DFT results

Within r²SCAN, the 119Sn Mössbauer spectrum of CuLaPtSn2 [P2_1/m, #11] is found to have a mean isomer shift against CaSnO3 or SnO2 of 1.66 mm/s.
Within r²SCAN+rVV10, the 119Sn Mössbauer spectrum of HgSe8Sn4 [R-3m, #166] is found to have a mean isomer shift against CaSnO3 or SnO2 of 1.91 mm/s.
Within r²SCAN, the 119Sn Mössbauer spectrum of BaRu4Sn6 [I-42m, #121] is found to have a mean isomer shift against CaSnO3 or SnO2 of 1.98 mm/s.
Within r²SCAN+rVV10, the 119Sn Mössbauer spectrum of Sn4AsSe7 [Cm] is found to have a mean isomer shift against CaSnO3 or SnO2 of 2.75 mm/s.
Within r²SCAN, the 119Sn Mössbauer spectrum of Fe3InSn5 [P6/mmm, #191] is found to have a mean isomer shift against CaSnO3 or SnO2 of 2.25 mm/s.
Within r²SCAN, the 119Sn Mössbauer spectrum of LiSmSn2 [Cmcm, #63] is found to have a mean isomer shift against CaSnO3 or SnO2 of 1.97 mm/s.
The 119Sn Mössbauer spectrum of Ca2CuPt3Sn4 [P-4m2, #115] was studied in r²SCAN, where its mean isomer shift against CaSnO3 or SnO2 equals 1.66 mm/s.
Within r²SCAN, the 119Sn Mössbauer spectrum of Sr2MgNi3Sn4 [P-4m2] is found to have a mean isomer shift against CaSnO3 or SnO2 of 1.84 mm/s.